Simulation summary

GGA-PBEsol run on ordered In₀.₅Ga₁.₅NSb (R3m), (11-20) facet, 5.7 Å slab finished: surface energy = 0.34 J/m2
r²SCAN run on CaCrP₂O₈ (C2/m), (100) facet, O-terminated, with O beneath finished: surface energy = 1.14 J/m2
r²SCAN run on MgLiH₃ (Pnma), (101) facet finished: surface energy = 0.58 J/m2
r²SCAN run on Nb2RuPdSn2 (I-42d), (110) surface, ending in Nb2RuPdSn2 over Nb2RuPdSn2 finished: surface energy = 1.99 J/m2